(111) monoclinic Ga2InN3 surface (Cm)
functional: r²SCAN+rVV10
specific surface energy: 1.76 J/m²

triclinic PuCsGeSe4 (P-1)
functional: r²SCAN+rVV10
unsigned on-site spin magnetic moment (Pu, w/ SOC): 4.68 Bohr magnetons
net spin magnetic moment including spin–orbit interaction: 4.85 μB per formula unit

Fe2Pd5Au2 (C2/m)
functional: DFT-r2SCAN
average Bader volume per Fe atom: 10.9 Å^3
average Bader volume per Pd atom: 15.4 Å^3
average Bader volume per Au atom: 18.3 Å^3

GdAl0.625V0.375O3 (Pnma), random solid solution
functional: r²SCAN+U
average V–O bond length: 2.00 angstrom
average Al–O bond length: 1.92 angstrom

double perovskite TaCrSr2O6
functional: r²SCAN+U
net spin moment: 0.00 μB/atom

Zn4TeSe3 (R3m), (11-20) surface
functional: DFT-r2SCAN
specific surface energy: 0.35 J/m²

Tm3Sb (P42/n)
functional: DFT-PBEsol
remark: 4f moments left out
net spin moment: 0.00 μB/atom

InSb (110) [F-43m]/ZnS (110) [F-43m] heterointerface
functional: r²SCAN+rVV10 with HSE06 band edges
valence band offset (InSb relative to ZnS): 1.90 eV
conduction band offset (InSb relative to ZnS): -1.41 eV

C22H12N4 (P-1)
functional: r²SCAN+rVV10 with HSE06 band edges
Fermi-level limit for hole doping measured upward from the top of the valence band: 1.11 eV

Pa4NpO10 (R-3m)
functional: DFT-r2SCAN
volume per atom: 13.7 Å³/atom

LuFe0.5V0.5O3 (Pnma), random solid solution
functional: r²SCAN+U
ΔH_mix: 2.6 meV atom⁻¹
interaction parameter of mixing Ω_mix: 0.053 eV per shared site
net spin moment m_s: 0.00 μB/atom
mass per unit volume: 8.38 g/cm3
deviation from Vegard's law, (V − V_Vegard)/V_Vegard: 0.0 %

cubic Zn4P6N12Se (I-43m), hole carriers
functional: HSE06 + spin-orbit coupling
maximum power factor divided by relaxation time at 300 K: 22 ×10¹⁰ W/(m K² s)
maximum power factor divided by relaxation time at 600 K: 30 ×10¹⁰ W/(m K² s)
maximum power factor divided by relaxation time at 900 K: 32 ×10¹⁰ W/(m K² s)

junction between GaSb and In0.625Al0.375As0.3125Sb0.6875, coherently strained to (001)-oriented GaSb
functional: HSE06 + spin-orbit coupling
conduction band offset (In0.625Al0.375As0.3125Sb0.6875 relative to GaSb): -0.103 eV
valence band offset (GaSb relative to In0.625Al0.375As0.3125Sb0.6875): 0.208 eV
computed energy gap of GaSb: 0.589 eV
computed energy gap of In0.625Al0.375As0.3125Sb0.6875: 0.694 eV

trigonal SrH2S2 (P-3m1), nanosheet, thickness of 2 layers
functional: PET-OMat-S+D3(BJ) (machine-learned potential)
cleaving energy: 0.33 J/m²

tetragonal ordered In0.5Ga0.5As0.5Sb0.5 (P-4m2)
functional: DFT-r2SCAN
remark: without LO-TO splitting
maximum zone-center phonon frequency (no LO-TO splitting): 238 1/cm

zircon-type ScVO4 (I41/amd), Mo on V's site
functional: DD-RSH-CAM
remark: further charges may be stable
zero-phonon line for hole capture in charge state 0: 4.49 eV
Franck-Condon shift d_FC for capture of a hole by a center of charge 0: 1.43 eV
average phonon energy ⟨ħω⟩ for hole trapping at a defect of charge 0: 87 meV
lower limit on the Huang–Rhys factor for hole capture by a center of charge 0: 16.4
classical activation energy for non-radiative capture of a hole by the defect with charge 0: 1.63 eV
PL peak position for radiative hole capture by the 0 charge state: 3.05 eV

cubic Bi4Cu3La3 (I-43d), v_Bi center, in the growth regime where the defect forms most readily
functional: r²SCAN+rVV10 with HSE06 band edges
formation energy E_f of the defect with charge +3 for a Fermi level at the top of the valence band: 3.00 eV
formation energy E_f of the defect with charge 0 for a Fermi level at the top of the valence band: 2.40 eV
formation energy E_f of the defect with charge -1 for a Fermi level at the top of the valence band: 2.57 eV
formation energy E_f of the defect with charge -2 for a Fermi level at the top of the valence band: 3.44 eV
formation energy E_f of the defect with charge -3 for a Fermi level at the top of the valence band: 4.50 eV

orthorhombic Rh2Ca2As (Fdd2)
functional: DFT-r2SCAN
occupation n_4d per Rh atom: 8.7
rhodium 4d band centre (filled states only, Fermi level at zero): -2.03 eV
occupation n_4s per As atom: 1.6
arsenic 4s band centre (filled states only, Fermi level at zero): -11.71 eV
occupation n_4p per As atom: 3.9
arsenic 4p band centre (filled states only, Fermi level at zero): -3.85 eV

tetragonal AlCrP (I4mm)
functional: DFT-r2SCAN
in-plane (ab) hole effective mass: 0.53 m_e

hexagonal Al6LuY (P-6m2)
functional: DFT-r2SCAN
volume per atom: 19.0 Å³/atom

orthorhombic NiPdCo6 (Pmm2)
functional: DFT (LDA)
density of states within about 0.2 eV of the Fermi energy: 0.989 states/eV per atom
near-E_F spin polarization: -66.93 %
largest atomic spin magnetic moment: 1.625 Bohr magnetons

BiNi2InO6 (R3)
functional: r²SCAN+U shifted to the HSE06 gap
computed onset energy in excess of the band gap E_g: 0.36 eV
direct optical absorption onset E_onset at 10 μm⁻¹: 2.73 eV
optical absorption coefficient for vertical transitions at a wavelength of 589 nm: 2.1 per μm
ideal solar cell efficiency for a 0.5 μm thick absorber with direct absorption only: 20.9 %

tetragonal IrCoHf2 (P4/mmm)
functional: DFT-r2SCAN
mass per unit volume: 15.1 g/cm3

orthorhombic InAlSc4N6 (Cmmm)
functional: PET-OMat-S+D3(BJ) (machine-learned potential)
G_VRH: 143.2 GPa
E_Hill: 347.0 GPa
ω_max(Γ) of the simulation cell: 624.2 1/cm
Poisson's ratio (Voigt–Reuss–Hill average): 0.212
aggregate compressional wave velocity V_P: 8.787 km/s
v_t (polycrystal): 5.314 km/s